Calculated properties

| Compound | Space group | Case | Functional | Remark | Substitutional energy [eV] |
|---|---|---|---|---|---|
| Ti₄Al₃ | Cmmm, no. 65 | point defect Zn(Al), 1 out of 12 | AM05 | doubtful: it includes the strain energy of another functional's geometry | 0.24 |
| K₂PbZrSe₄ | P2/m, no. 10 | point defect As(Se) (6-fold site), 1 out of 16 | LDA | doubtful: it includes the strain energy of another functional's geometry | 1.81 |
| ScCuSnS₃ | P2₁/m, no. 11 | point defect Zn(Cu), 1 out of 6 | HSE06 | - | 0.67 |
| ordered In₀.₄Al₀.₆P₀.₂As₀.₈ | R3m, no. 160 | point defect Ga(In) (site 2 of 2), 1 out of 8 | r2SCAN+D3(BJ) | - | -0.31 |
| Mo3SnS7Te | P3m1 | Sc substituting for Mo (site 1 of 3), 1 in 9 | r2SCAN+rVV10 | - | -1.15 |
| FeCo₂Ni | P4/mmm, no. 123 | point defect Cr(Fe), 1 out of 8 | PBEsol | doubtful | 0.29 |
| ZrNbSn₂S₈ | Pm, no. 6 | point defect Al(Sn) (site 2 of 2), 1 out of 8 | r2SCAN+D3(BJ) | doubtful | -1.52 |
| NbIrCu₄ | F4̄3m, no. 216 | point defect Zn(Cu), 1 out of 16 | r2SCAN+rVV10 | - | -0.23 |